Calculated properties

Crystal  Symmetry  Functional  Remark  ρ(300 K) [uOhm cm]
ScTa2Ga4  I4/mmm, #139  PBEsol  -  28.8
SrAuNiZn  R3m, #160  PBEsol  doubtful  38.3